Simulation summary

U2TlO6 (Imma, no. 74); HSE06 hybrid DFT; largest unsigned sphere-projected magnetic moment among uranium sites 0.89 μB